Calculated properties

Task: estimate the r2SCAN+rVV10 result for the Y-CsSnI₃ (102) surface.
Answer: surface energy per unit area 0.21 J/m^2

Task: estimate the r2SCAN result for K₂CdZnF₆ (space group Fm-3m).
Answer: lowest optical phonon frequency at Γ (imaginary shown as negative) -69.07 cm⁻¹

Task: estimate the r2SCAN result for YGaSi (space group Imma).
Answer: worst-axis resistivity scaling figure of merit ρ0 × λ 42.5 ×10⁻¹⁶ Ω m²

Q: What does HSE06 give for TaS₃ (space group P2₁/m)?
A: The calculated bandgap energy is 0.00 eV.
In the lab, TaS3 (orthorhombic, C2221) shows a band gap of 0.14 eV (Peierls (CDW) gap, low-temperature state below 215 K, resistivity vs temperature).

Task: estimate the LDA result for the ScBiSe (110) surface (space group P4/nmm) (8.1 Å film).
Answer: electronic density of states near the Fermi level (within about 0.2 eV) 0.696 states/eV per atom

Task: estimate the r2SCAN+rVV10 result for VSbO₃ (space group R-3).
Answer: formation energy -2.08 eV/atom

Task: estimate the r2SCAN result for LaNiPdSn₂ (space group P4/nmm).
Answer: free-carrier plasma energy without interband screening 4.47 eV, smallest principal Drude plasma energy ħω_p 3.38 eV, lowest-energy plasmon 12.70 eV, plasmonic figure of merit −ε′/ε″ at 633 nm 0.32, absorptance averaged over the solar spectrum in the opaque limit 43 % and T_vis of a 10 nm film 40 %

Task: estimate the SevenNet-0+D3(BJ) (machine-learned potential) result for Hf₄ZrS₅Se₅ (space group P3m1).
Answer: elastic constant C44 13.22 GPa and isotropic Poisson ratio (VRH) 0.262